Computed values

Crystal & Symmetry & Functional & Result \\
\hline
CaMgPH & #166 & SevenNet-l3i5 (machine-learned potential) & volume of the conventional unit cell (hexagonal axes, 24 atoms) 451.2 Å³; volume per atom 18.80 Å³ \\
Sr$_{5}$Ru$_{2}$N$_{6}$ & #15 & r²SCAN & volume of the conventional unit cell (52 atoms) 918.8 Å³ \\
Rb2Ca2AsSb & P4mm & r²SCAN & volume of the unit cell 228.4 Å³; number of formula units Z 1 \\
Ca$_{3}$Cd$_{2}$P$_{4}$ & #12 & HSE12s+SOC & unit cell volume (18 atoms) 404.3 Å³; volume per atom 22.46 Å³ \\
GeMo2Te5 & R3m & optB86b-vdW & unit-cell volume (hexagonal axes) 638.2 Å³; number of formula units Z 3; volume per atom 26.59 Å³ \\
Ac$_{2}$MgSiO$_{6}$ & #225 & HSE & volume of the conventional unit cell 462.0 Å³; number of atoms in the cell 40 \\
ordered Mg$_{0.4}$Cd$_{0.6}$S$_{0.2}$Te$_{0.8}$ & #160 & r²SCAN & conventional cell volume (hexagonal axes) 971.6 Å³; number of atoms in the cell 30; volume per atom 32.39 Å³ \\
In$_{9}$Sb$_{8}$N & #1 & r²SCAN & conventional cell volume 1743 Å³; number of atoms in the cell 54; volume per atom 32.27 Å³ \\
Ag$_{3}$TeI & #59 & r2SCAN+rVV10 & volume of the unit cell (Z = 2) 307.7 Å³; volume per atom 30.77 Å³ \\
Ti2FeNiIr2Al2 & P-4m2 & r²SCAN & cell volume V 107.4 Å³; number of formula units Z 1; volume per atom 13.42 Å³ \\
Sr$_{2}$TeBr$_{2}$ & #164 & r2SCAN+rVV10 & unit cell volume 174.7 Å³; number of formula units Z 1; volume per atom 34.94 Å³ \\
YbRbSSe & #160 & MACE-MPA-0 (machine-learned potential) & cell volume V (hexagonal axes) 374.7 Å³; number of atoms in the cell 12 \\
CaCuI$_{3}$ & #12 & r2SCAN+rVV10 & unit cell volume (Z = 4) 695.2 Å³ \\
Ag$_{4}$CuPdIn$_{2}$ & #25 & r²SCAN & volume of the conventional unit cell (8 atoms) 137.2 Å³; volume per atom 17.15 Å³ \\
wurtzite indium nitride & - & GGA-PBEsol & volume of the unit cell 62.00 Å³; number of atoms in the cell 4 \\
Mg10ZnPb & P-62m & SevenNet-0 (machine-learned potential) & unit cell volume 272.5 Å³; number of formula units Z 1 \\
YSc$_{2}$AlN$_{4}$ & #139 & GGA-PBEsol & volume of the conventional unit cell 183.1 Å³; number of atoms in the cell 16 \\
ordered Ga$_{0.5}$Al$_{0.5}$Bi & #122 & GGA-PBEsol & volume of the conventional unit cell (16 atoms) 510.2 Å³ \\
Sc$_{4}$AlGaN$_{6}$ & #5 & r²SCAN & volume of the conventional unit cell (Z = 2) 253.6 Å³ \\
CaMgSi & Pnma & GGA-PBE & cell volume 275.2 Å³; number of atoms in the cell 12 \\
NiAs-type molybdenum mononitride & - & GGA-PBE & cell volume (Z = 2) 40.59 Å³ \\
Y$_{3}$PdCu$_{2}$ & #123 & r²SCAN & unit cell volume 126.2 Å³; number of formula units Z 1 \\
TiSi$_{2}$ (titanium disilicide) & #65 & r²SCAN & unit-cell volume 175.0 Å³; number of formula units Z 4; volume per atom 14.58 Å³ \\
hcp zinc & - & SCAN & unit cell volume (2 atoms) 28.44 Å³ \\
TaSbO$_{5}$ & #107 & r²SCAN & volume of the unit cell (14 atoms) 256.8 Å³ \\
KYSn$_{2}$O$_{6}$ & #123 & GGA-PBEsol & unit cell volume (Z = 1) 130.4 Å³; volume per atom 13.04 Å³ \\
L12 AlCu3 & Pm-3m & GGA-PBE & volume of the unit cell 50.28 Å³; number of formula units Z 1 \\
Hf3Ir6Zn2Ga & Immm & r²SCAN & cell volume V 371.8 Å³; number of atoms in the cell 24 \\
TaV2C2 & Immm & PET-MAD-S 1.6 (machine-learned potential) & unit-cell volume 113.5 Å³; number of formula units Z 2; volume per atom 11.35 Å³ \\
Ga3AlO6 & R3 & GGA-PBE & conventional cell volume (hexagonal axes, 30 atoms) 291.5 Å³ \\
InGa$_{2}$AlSb$_{2}$As$_{2}$ & #8 & SevenNet-0 (machine-learned potential) & volume of the unit cell 451.9 Å³; number of formula units Z 2 \\
inverse spinel magnesium orthostannate & #74 & GGA-PBEsol & unit cell volume 325.0 Å³; number of atoms in the cell 28 \\